Simulation summary

| formula | space group | system | experimental value | functional | remark | result |
|---|---|---|---|---|---|---|
| tetragonal NH4CsI2 | I41/amd, No. 141 | - | - | r2SCAN+rVV10 | - | m* of holes parallel to the (001) plane 2.0 m_e; c-axis hole effective mass 5.4 m_e |
| SrPtIn | P213 | (001) surface, 3.5 Å film | - | HSE06 | doubtful: it includes the strain energy of another functional's geometry | specific surface energy 0.8 J/m2 |
| Ga4PAs2Sb | P-42m | on the lattice of Al4PAs2Sb | - | SCAN+rVV10 | - | computed direct band gap 0.312 eV |
| rhombohedral CuLa7Br12 | R-3, No. 148 | - | - | r2SCAN+rVV10 | - | La 5d partial density of states at the Fermi level per eV per La atom 0.91; La 4f partial density of states at the Fermi level per eV per La atom 0.083; Cu 3d partial density of states at the Fermi level per eV per Cu atom 0.25; Br 4p partial density of states at the Fermi level per eV per Br atom 0.032 |
| Ba8PdPtAg2 | P2/m | - | - | r²SCAN | - | volume 48 A^3/atom |
| orthorhombic Cu3Nb | Pmmn, No. 59 | - | - | r²SCAN | - | 11 component of the elastic stiffness tensor in Voigt notation 311 GPa; 12 component of the elastic stiffness tensor in Voigt notation 135 GPa; 13 component of the elastic stiffness tensor in Voigt notation 91.1 GPa; 22 component of the elastic stiffness tensor in Voigt notation 222 GPa; 23 component of the elastic stiffness tensor in Voigt notation 177 GPa; 33 component of the elastic stiffness tensor in Voigt notation 281 GPa |
| monoclinic Bi4PtRh3 | P2/m, No. 10 | - | - | r²SCAN | - | incompressibility 123 GPa |
| tetragonal Ga2Ru2LuB | P4/mmm, No. 123 | - | - | SevenNet-l3i5 (machine-learned potential) | - | ΔHf -0.5 eV/atom |
| Ga3AlN4 | Pm | Si on Al's site, in the growth that favours it most | - | r2SCAN with HSE06 band edges | - | charge-state +1 formation energy (EF at the VB maximum) -2.22 eV; charge-state 0 formation energy (EF at the VB maximum) 1.46 eV |
| CuGaTeS | Cc | - | - | r²SCAN | - | 46 component of the elastic stiffness tensor in Voigt notation -0.6 GPa |
| Na3CoCr3O8 | R-3m | - | - | r2SCAN+U | - | m* of holes parallel to the (001) plane 3.8 m_e; c-axis hole effective mass 7.8 m_e |
| SiSn | P-6m2 | at 1 GPa | - | r²SCAN | - | wavenumber of the lowest-lying optical phonon at the Brillouin zone centre (negative if imaginary) 49.32 cm-1; κl,avg (300 K) 62.37 W/(m K); κL (⊥ c, 300 K) 68.86 W/(m K); c-axis κ_lat at 300 K 49.37 W/(m K); directionally averaged lattice thermal conductivity at 300 K without isotope scattering 73.26 W/(m K) |
| triclinic BaN4 | P-1, No. 2 | - | - | r²SCAN | - | incompressibility 41 GPa |
| Zr2AlN | R-3m | - | - | r²SCAN | - | reflectance at 450 nm 53 %; reflectance at 550 nm 55 %; reflectance at 633 nm 53 %; reflectance at 650 nm 53 % |
| Ta(100)/Ca3Ti2O7(100) interface | - | - | - | r2SCAN+rVV10 with HSE06 band edges | this method failed a lab check: a barrier's change between two metals on one substrate | Schottky barrier height for electrons 0.23 eV; Schottky barrier height for holes 3.81 eV |
| trigonal In3Ca9O2 | P-3m1, No. 164 | (11-20) facet | - | r²SCAN | - | electron work function 2.5 eV |
| Ga2SbP | P-4m2 | electrons | - | HSE06 + SOC | - | (S²σ/τ)_max at T = 300 K subject to abs(S) ≥ 100 μV/K 4.1 ×10¹⁰ W/(m K² s); (S²σ/τ)_max at T = 600 K subject to abs(S) ≥ 100 μV/K 14 ×10¹⁰ W/(m K² s) |
| rhombohedral Mn2Se3 | R-3m, No. 166 | - | - | r2SCAN+rVV10 | - | reflectance at 450 nm 28 %; reflectance at 550 nm 36 %; reflectance at 633 nm 44 %; reflectance at 650 nm 44 % |
| monoclinic MgBi2S4 | C2/m, No. 12 | holes in the valence band | - | r2SCAN + SOC | - | thermoelectric power at 600 K and a carrier density of 1e+18 cm⁻³ 673 uV/K; thermoelectric power at 600 K and a carrier density of 1e+19 cm⁻³ 475 uV/K; thermoelectric power at 600 K and a carrier density of 1e+20 cm⁻³ 280 uV/K; thermoelectric power at 600 K and a carrier density of 1e+21 cm⁻³ 110 uV/K |
| monoclinic HgCu2GeSe3S | Cm, No. 8 | - | - | r²SCAN | - | magnetization M 0.0 μB per atom |
| tetragonal Al2Mn2YC | P4/mmm, No. 123 | - | - | r²SCAN | - | 11 component of the elastic stiffness tensor in Voigt notation 210 GPa; 12 component of the elastic stiffness tensor in Voigt notation 43.3 GPa; 13 component of the elastic stiffness tensor in Voigt notation 60.5 GPa; 33 component of the elastic stiffness tensor in Voigt notation 183 GPa; 44 component of the elastic stiffness tensor in Voigt notation 79.2 GPa; 66 component of the elastic stiffness tensor in Voigt notation 74.8 GPa |
| tetragonal TaV4C5 | I4/m, No. 87 | - | - | r²SCAN | - | mass density 7.829 g/cm³; mean nearest-neighbour distance 2.049 Å; cell parameter a 6.677 Å; unit-cell parameter c 4.232 Å; ⟨dNN⟩ (V site, 6-fold coordination) 2.106 Å |
| rhombohedral BiSbTeSe2 | R3m, No. 160 | - | BiSbTeSe2 (phase not stated): band gap 0.3 eV (single crystal, approximate, bulk gap of topological insulator) | HSE06 | - | computed bandgap energy 0.6 eV |
| cubic AlFeRu2 | Fm-3m, No. 225 | (100) facet, terminated by 2 Ru, with FeAl beneath and, on the other side, FeAl-terminated, with 2 Ru beneath | - | r²SCAN | - | average surface energy 2.94 J/m2; isotropic part of the mean tensile surface stress 1.0 N/m |
| Ca3Pt2In3 | P-62m | - | - | PET-OMat-S (machine-learned potential) | - | incompressibility 44 GPa |
| HfZr2NiRh2Al3 | Amm2 | (011) surface, ending in Rh over Hf | - | r²SCAN | - | electron work function 4.0 eV |
| hexagonal Sn2InNi3 | P6/mmm, No. 191 | - | - | WC | - | mean density of states in a window of roughly ±0.2 eV centred on EF 0.380 states/eV per atom |
| tetragonal Ga2PtNiLa | P4/nmm, No. 129 | - | - | r²SCAN | - | reflectance at 450 nm 49 %; reflectance at 550 nm 53 %; reflectance at 633 nm 59 %; reflectance at 650 nm 60 % |
| orthorhombic AuKS5 | Ibam, No. 72 | Cl(S), crystallographic position 8j, x/a = 0.07, y/b = 0.16, z/c = 0 | - | r2SCAN with HSE06 band edges | - | (+/0) level relative to the valence band maximum 0.90 eV; (+/0) level's depth below the conduction band minimum 1.72 eV; (0/-) level relative to the valence band maximum 1.70 eV; (0/-) level's depth below the conduction band minimum 0.92 eV |
| tetragonal GaNi4La2Si3 | P-4m2, No. 115 | neutral Ga(Si) (4-fold site), 30-atom host supercell, chemical potentials taken from the elemental phases | - | TM | doubtful: it includes the strain energy of another functional's geometry | E_form 0.5 eV |
| trigonal NpTlNaCl6 | P-31c, No. 163 | - | - | r2SCAN+rVV10 | - | computed Eg^dir 1.77 eV; computed band gap in the presence of spin-orbit coupling 1.57 eV |
| As4Te3S3 | Cm | -1.2% biaxial strain in the (001) plane | - | rev-vdW-DF2 | - | volume 25 A^3/atom |